DFT results

| Crystal | Symmetry | Theory | Result |
|---|---|---|---|
| Zr2PdP3 | P-4m2 | r2SCAN+SOC | unit cell volume 104.0 Å³; number of atoms in the cell 6; volume per atom 17.33 Å³ |
| orthorhombic TaIr | Pmma | r2SCAN+rVV10 | unit cell volume 63.24 Å³; number of formula units Z 2 |
| orthorhombic GeTiO3 | Amm2 | MACE-MPA-0 (machine-learned potential) | unit-cell volume (10 atoms) 125.2 Å³ |
| HfMo2Se2Te4 | P-6m2 | rVV10 | unit cell volume (9 atoms) 243.1 Å³ |
| trigonal CaMgFeF6 | P312 | r2SCAN meta-GGA | cell volume (Z = 1) 116.5 Å³ |
| orthorhombic InGaP2 | Pmmn | GFN1-xTB (tight binding) | unit cell volume 152.1 Å³; number of formula units Z 2; volume per atom 19.02 Å³ |
| triclinic NbSeS3 | P1 | r2SCAN+rVV10 | unit cell volume (Z = 2) 225.0 Å³; volume per atom 22.50 Å³ |
| orthorhombic Ti2SiGe | Pmmm | rev-vdW-DF2 | cell volume (4 atoms) 61.87 Å³ |
| Al7As6Sb | R3m | DFT (PBEsol) | conventional cell volume (hexagonal axes) 995.1 Å³; number of formula units Z 3 |
| rutile-type PdF2 | - | DFT (PBEsol) | cell volume 80.79 Å³; number of formula units Z 2 |
| DyPdIn | P-62m | r2SCAN meta-GGA | unit-cell volume 194.0 Å³; number of atoms in the cell 9 |
| rhombohedral Ca2Hf7O16 | R-3 | r2SCAN meta-GGA | cell volume (hexagonal axes) 911.2 Å³; number of formula units Z 3 |
| orthorhombic Ba2HgS5 | Pnma | DFT-LDA | cell volume V (32 atoms) 819.8 Å³ |
| monoclinic Zn8Se2Te5S | Pm | PET-MAD-S 1.6 (machine-learned potential) | cell volume V 413.6 Å³; number of formula units Z 1; volume per atom 25.85 Å³ |
| cubic Be4OsGe | F-43m | optPBE-vdW | unit cell volume (Z = 4) 237.4 Å³ |
| cubic Zn2Ge | Fd-3m | PET-MAD-S 1.6 (machine-learned potential) | unit-cell volume (24 atoms) 390.8 Å³ |
| monoclinic KFeAs2 | P21/m | DFT (PBE) | cell volume V (8 atoms) 192.4 Å³ |
| tetragonal LaAgGa2Al | I-4m2 | SevenNet-0 (machine-learned potential) | volume of the conventional unit cell (Z = 2) 209.6 Å³ |
| hexagonal Y2Au2Te | P-6m2 | MACE-MPA-0 (machine-learned potential) | unit-cell volume 135.1 Å³; number of formula units Z 1 |
| orthorhombic Fr2PdAs | Amm2 | DFT (PBEsol) | conventional cell volume 587.7 Å³; number of formula units Z 4 |
| RbLiSeO4 | F-43m | DFT (PBEsol) | unit cell volume 531.6 Å³; number of formula units Z 4 |
| trigonal Ni2AuInSb | P3m1 | WC | unit cell volume 84.84 Å³; number of formula units Z 1; volume per atom 16.97 Å³ |
| hexagonal Sc3Os3GeSi2 | P-62m | r2SCAN meta-GGA | cell volume 141.0 Å³; number of atoms in the cell 9; volume per atom 15.67 Å³ |
| 1T-HfS2 | P-3m1 | r2SCAN+rVV10 | cell volume 66.73 Å³; number of atoms in the cell 3 |
| orthorhombic Ga2S3 | Cmc21 | HSEsol | volume of the conventional unit cell (Z = 4) 429.8 Å³ |
| tetragonal Hg2FI | I4mm | r2SCAN meta-GGA | conventional cell volume (8 atoms) 245.1 Å³ |
| trigonal MgZn2SSe2 | P3m1 | DFT (PBEsol) | unit cell volume (Z = 1) 134.7 Å³ |
| orthorhombic Li2TiO3 | Immm | rigid-ion Morse (force field) | unit cell volume (12 atoms) 106.0 Å³ |
| trigonal SrSiNbVO8 | P3 | r2SCAN meta-GGA | volume of the unit cell 168.1 Å³; number of atoms in the cell 12; volume per atom 14.00 Å³ |
| orthorhombic CoPt2 | Immm | r2SCAN meta-GGA | unit-cell volume (Z = 2) 84.54 Å³ |
| orthorhombic FeCoNiPt | Pmmm | PET-OMat-S (machine-learned potential) | cell volume 49.57 Å³; number of formula units Z 1; volume per atom 12.39 Å³ |
| LaPdAsF | P4/nmm | DFT (PBEsol) | unit cell volume (Z = 2) 141.8 Å³ |